Calculated properties

compound & symmetry & system & method & remark & result \\
\hline
C13H10N2O4 & P-1 & - & r2SCAN+rVV10 & - & effective electron mass along a direction 3° from [010] 2.3 mₑ; CB effective mass me* at 5° from the a* direction 8.0 mₑ; electron effective mass at 3° from the normal to the ab plane 12 mₑ \\
Ga4AlSb5 & Imm2 & - & r2SCAN & - & lowest zone-center optical phonon frequency (negative if imaginary) 50.06 cm^-1; average lattice thermal conductivity at room temperature 34.09 W/mK; directionally averaged lattice thermal conductivity at room temperature without isotope scattering 34.75 W/mK \\
Sc3CoSi2 & Pnma & - & r2SCAN & the magnetic order is undecided & net spin moment 0.03 Bohr magnetons per atom \\
zircon-type YPO₄ & - & at T = 300 K & r2SCAN & - & force from third-order IFCs as % of that from second-order IFCs at classical thermal displacements 13; 4ph percentage of the scattering rate of heat-carrying modes 5; coherences' conductivity κC as a percentage of total lattice thermal conductivity 2 \\
Rb₂NaCu₂F₇ & I4/mmm & - & r2SCAN+U & - & energy above the convex hull 68 meV/atom; crystal density 4.25 g/cc \\
Ba₂AgF₈ & Immm & - & r2SCAN & - & net spin moment 0.00 Bohr magnetons per atom \\
Cs₂PbW₃O₁₂ & P2₁3 & - & r2SCAN & - & shear modulus μ 56 GPa; Young's modulus 141 GPa \\
ordered Cs₁.₅Rb₀.₅Te & P4̄m2 & V_Cs⁰ defect (site 1 of 3), 24 atoms/cell & HSE06 & - & calculated largest eigenvalue gap in the neighborhood of the Fermi level 2.389 eV; net spin magnetisation per cell 1 Bohr magnetons; maximum local spin moment 0.160 Bohr magnetons \\
Y4CSeS2 & P2/m & - & r2SCAN & - & Vzz(C) 0.17 ×10²¹ V/m²; asymmetry parameter of the electric field gradient at C 0.45; Vzz(Se) 2.23 ×10²¹ V/m²; asymmetry parameter of the electric field gradient at Se 0.87 \\
antimony telluride (0001) [R3̄m] on zirconia(100) [Pca2₁] & - & - & r2SCAN+rVV10 & - & work of separation (WoS) 0.34 J/m²; minimum distance across the interface d_min 3.20 angstrom; interface dipole Δ -0.40 eV \\
NiPd9Cu2 & P4/mmm & - & r2SCAN & - & plasma energy 5.94 eV; Fermi velocity vF (rms) 4.25 ×10⁵ m/s; lowest Drude plasma frequency 5.86 eV; largest principal value of ωp 5.98 eV \\
C₁₅H₁₀Br₂O & P1̄ & - & r2SCAN+rVV10 shifted to the HSE06 gap & - & refractive index for 589 nm light polarised at an angle of 40° to the b-axis 1.77; refractive index at 589 nm for light polarized at 33° to a 1.87; refractive index at 589 nm at 47° to the c axis 1.94 \\
HfCrCo₄ & F4̄3m & - & r2SCAN & - & heat of formation -0.13 eV per atom \\
TlV₂Cl₈ & C2/m & - & r2SCAN+U+rVV10 & - & density of states at the Fermi energy including spin-orbit interaction 0.46 per eV per atom \\
CaYNiO₄ & I4mm & - & r2SCAN+U & - & net spin moment 0.14 Bohr magnetons per atom \\
P4/mcc NbTe4(100) on Pm-3m AuZn(100), fit 2 & - & - & r2SCAN+rVV10 & - & work of separation (WoS) 0.975 J/m²; minimum distance across the interface d_min 2.59 angstrom; junction contact potential 0.442 eV \\